Computed values

Calculations on GaPS2Se2 in P1 with r²SCAN+rVV10 yield a B/G ratio of 1.53, a longitudinal speed of sound of 3.73 km s⁻¹, a transverse acoustic velocity of 2.20 km s⁻¹, an average sound velocity of 2.44 km s⁻¹, a characteristic Debye temperature Θ of 252 K and a minimum lattice thermal conductivity κ_min of 0.54 W m-1 K-1.
Calculations on B2CaO8Si2 in Pnma with DFT-r2SCAN yield a bulk modulus K of 111 GPa. In experiments on it, the bulk modulus is 113.6 GPa (danburite, single crystal, isothermal, K' fixed at 4, single-crystal X-ray diffraction).
Calculations on magnesium sulphide in R3m with DD-RSH-CAM yield a calculated Eg (direct) of 5.520 eV.
Calculations on CaPt9Y2 in R-3m with DFT-r2SCAN yield a ⟨ε2^inter⟩ (800–2500 nm) of 46.